Computed values

When MgZn3Se4 (space group P-43m) is calculated with DFT (r2SCAN), the ⟨V_Bader⟩(Mg) is 6.7 Å³, the ⟨V_Bader⟩(Zn) is 14.8 Å³ and the ⟨V_Bader⟩(Se) is 34.4 Å³.

We ran DFT (r2SCAN) on monoclinic SrPd3Sb2 (space group No. 12) and found that its ⟨V_Bader⟩(Sr) is 18.8 Å³, its ⟨V_Bader⟩(Pd) is 20.7 Å³ and its ⟨V_Bader⟩(Sb) is 24.3 Å³.

We ran r2SCAN+rVV10 on CsNaZn2Br6 (space group C2/c) and found that its ⟨V_Bader⟩(Cs) is 40.4 Å³, its ⟨V_Bader⟩(Na) is 9.6 Å³, its ⟨V_Bader⟩(Zn) is 14.1 Å³ and its ⟨V_Bader⟩(Br) is 41.1 Å³.

We ran DFT (r2SCAN) on tetragonal W4Cr5 (space group No. 139) and found that its ⟨V_Bader⟩(W) is 16.8 Å³ and its ⟨V_Bader⟩(Cr) is 11.9 Å³.

When Mg2Pd2Pt4B (space group I4/mmm) is calculated with DFT (r2SCAN), the ⟨V_Bader⟩(Mg) is 5.4 Å³, the ⟨V_Bader⟩(Pd) is 17.3 Å³, the ⟨V_Bader⟩(Pt) is 20.2 Å³ and the ⟨V_Bader⟩(B) is 5.0 Å³.

When tetragonal TlPb2Cl6 (space group No. 136) is calculated with r2SCAN+rVV10, the ⟨V_Bader⟩(Tl) is 23.6 Å³, the ⟨V_Bader⟩(Pb) is 24.3 Å³ and the ⟨V_Bader⟩(Cl) is 34.7 Å³.

When triclinic Hf2ON2 (space group No. 1) is calculated with DFT (r2SCAN), the ⟨V_Bader⟩(Hf) is 10.7 Å³, the ⟨V_Bader⟩(O) is 12.9 Å³ and the ⟨V_Bader⟩(N) is 14.2 Å³.

We ran r2SCAN+U on TlCoTc2O8 (space group C2/m) and found that its ⟨V_Bader⟩(Tl) is 29.3 Å³, its ⟨V_Bader⟩(Co) is 9.0 Å³, its ⟨V_Bader⟩(Tc) is 11.8 Å³ and its ⟨V_Bader⟩(O) is 16.8 Å³.

We ran DFT (r2SCAN) on tetragonal Y2FeIn8 (space group No. 123) and found that its ⟨V_Bader⟩(Y) is 17.1 Å³, its ⟨V_Bader⟩(Fe) is 15.4 Å³ and its ⟨V_Bader⟩(In) is 26.0 Å³.

We ran DFT (r2SCAN) on hexagonal V4ZnGeC2 (space group No. 187) and found that its ⟨V_Bader⟩(V) is 9.4 Å³, its ⟨V_Bader⟩(Zn) is 17.6 Å³, its ⟨V_Bader⟩(Ge) is 18.0 Å³ and its ⟨V_Bader⟩(C) is 10.7 Å³.

When C16H17N5O2 (space group Cc) is calculated with r2SCAN+rVV10, the ⟨V_Bader⟩(C) is 9.3 Å³, the ⟨V_Bader⟩(H) is 6.2 Å³, the ⟨V_Bader⟩(O) is 18.0 Å³ and the ⟨V_Bader⟩(N) is 12.5 Å³.

When hexagonal Ti6GeTe2 (space group No. 189) is calculated with DFT (r2SCAN), the ⟨V_Bader⟩(Ti) is 13.0 Å³, the ⟨V_Bader⟩(Ge) is 23.4 Å³ and the ⟨V_Bader⟩(Te) is 30.1 Å³.

When monoclinic CaMg9Ag3 (space group No. 12) is calculated with DFT (r2SCAN), the ⟨V_Bader⟩(Ca) is 16.8 Å³, the ⟨V_Bader⟩(Mg) is 12.7 Å³ and the ⟨V_Bader⟩(Ag) is 50.4 Å³.

When rhombohedral ScPd3Au3 (space group No. 148) is calculated with DFT (r2SCAN), the ⟨V_Bader⟩(Sc) is 10.1 Å³, the ⟨V_Bader⟩(Pd) is 16.6 Å³ and the ⟨V_Bader⟩(Au) is 18.8 Å³.

When α-Ga4GeO8 is calculated with DFT (r2SCAN), the ⟨V_Bader⟩(Ga) is 7.8 Å³, the ⟨V_Bader⟩(Ge) is 6.3 Å³ and the ⟨V_Bader⟩(O) is 12.9 Å³.

We ran r2SCAN+rVV10 on monoclinic Y6Si2BiTe3 (space group No. 12) and found that its ⟨V_Bader⟩(Y) is 16.8 Å³, its ⟨V_Bader⟩(Si) is 36.3 Å³, its ⟨V_Bader⟩(Bi) is 41.5 Å³ and its ⟨V_Bader⟩(Te) is 41.4 Å³.

We ran r2SCAN+rVV10 on monoclinic potassium gold(III) chloride (KAuCl4) (space group No. 14) and found that its ⟨V_Bader⟩(K) is 20.8 Å³, its ⟨V_Bader⟩(Au) is 20.6 Å³ and its ⟨V_Bader⟩(Cl) is 29.8 Å³.

We ran DFT (r2SCAN) on cubic Ra2CdRuO6 (space group No. 225) and found that its ⟨V_Bader⟩(Ra) is 24.8 Å³, its ⟨V_Bader⟩(Cd) is 13.2 Å³, its ⟨V_Bader⟩(Ru) is 9.2 Å³ and its ⟨V_Bader⟩(O) is 12.7 Å³.

When tetragonal K3IrO4 (space group No. 139) is calculated with DFT (r2SCAN), the ⟨V_Bader⟩(K) is 18.9 Å³, the ⟨V_Bader⟩(Ir) is 19.8 Å³ and the ⟨V_Bader⟩(O) is 16.0 Å³.

We ran DFT (r2SCAN) on orthorhombic PrCrB4 (space group No. 55) and found that its ⟨V_Bader⟩(Pr) is 16.5 Å³, its ⟨V_Bader⟩(Cr) is 10.0 Å³ and its ⟨V_Bader⟩(B) is 9.5 Å³.

When tetragonal Mg6ZnSn (space group No. 123) is calculated with DFT (r2SCAN), the ⟨V_Bader⟩(Mg) is 11.3 Å³, the ⟨V_Bader⟩(Zn) is 45.6 Å³ and the ⟨V_Bader⟩(Sn) is 54.8 Å³.

We ran r2SCAN+rVV10 on tetragonal Ba2LuS3Br (space group No. 129) and found that its ⟨V_Bader⟩(Ba) is 28.4 Å³, its ⟨V_Bader⟩(Lu) is 13.4 Å³, its ⟨V_Bader⟩(S) is 32.2 Å³ and its ⟨V_Bader⟩(Br) is 42.0 Å³.

When tetragonal tin tetrafluoride (SnF4) (space group No. 88) is calculated with DFT (r2SCAN), the ⟨V_Bader⟩(Sn) is 8.9 Å³ and the ⟨V_Bader⟩(F) is 12.5 Å³.

We ran DFT (r2SCAN) on cubic CuAu (space group No. 221) and found that its ⟨V_Bader⟩(Cu) is 10.8 Å³ and its ⟨V_Bader⟩(Au) is 18.2 Å³.